Calculated properties

Task: estimate the HSE06 result for tetrataenite (FeNi) (remark: doubtful: it relaxed to a cell whose proportions differ from the given one's by over 8%).
Answer: volume of the unit cell (2 atoms) 23.80 Å³

Task: estimate the r2SCAN result for MoSr₂BaSe₆ (P1̄, No. 2).
Answer: volume of the unit cell 2320 Å³ and number of atoms in the cell 80

Q: What does PET-MAD-S 1.6 (machine-learned potential) give for lithium trisulfide (Cmc2₁, No. 36)?
A: The volume of the unit cell (Z = 4) is 378.9 Å³.

Task: estimate the optB88-vdW result for bcc indium.
Answer: volume of the unit cell 56.82 Å³ and number of atoms in the cell 2

Q: What does r2SCAN+rVV10 give for nitrosonium tetrafluoroborate (P2₁2₁2₁, No. 19)?
A: The volume of the unit cell (Z = 4) is 316.1 Å³.

Q: What does EAM (force field) give for PtNi₃Co₄ (P2/m, No. 10)?
A: The volume of the unit cell is 91.02 Å³ and the number of formula units Z is 1.

Task: estimate the PBE result for L12 Ir₃Zr (Pm3̄m, No. 221).
Answer: volume of the unit cell 62.88 Å³, number of formula units Z 1 and volume per atom 15.72 Å³

Task: estimate the rev-vdW-DF2 result for WMoSe4 (Pm).
Answer: volume of the unit cell 493.8 Å³, number of formula units Z 4 and volume per atom 20.57 Å³

Task: estimate the r2SCAN result for SnHfO₄ (P4̄2₁m, No. 113).
Answer: volume of the unit cell (Z = 2) 147.6 Å³

Task: estimate the r2SCAN result for hexagonal cadmium sulfide.
Answer: volume of the unit cell (Z = 2) 101.9 Å³

Q: What does PBE+D3(BJ) give for Zr₂Se₃S (Cm, No. 8)?
A: The volume of the unit cell (12 atoms) is 283.6 Å³.

Task: estimate the optPBE-vdW result for AuCrTe₄ (P2/m, No. 10) (remark: not the ground state).
Answer: volume of the unit cell (6 atoms) 172.1 Å³ and volume per atom 28.69 Å³

Task: estimate the r2SCAN result for AlMnFe₂ (Fm3̄m, No. 225).
Answer: volume of the unit cell 198.9 Å³, number of atoms in the cell 16 and volume per atom 12.43 Å³

Task: estimate the MACE-MPA-0 (machine-learned potential) result for Al5PAs2Sb2 (Cm).
Answer: volume of the unit cell 499.7 Å³ and number of formula units Z 2

Task: estimate the PET-OMat-S (machine-learned potential) result for Au2Ga2SeTe3 (C2).
Answer: volume of the unit cell 476.2 Å³ and number of formula units Z 2

Q: What does PET-OMAD-S (machine-learned potential) give for Sc₄ZnC₂Pb (P6̄m2, No. 187)?
A: The volume of the unit cell is 140.1 Å³ and the number of formula units Z is 1.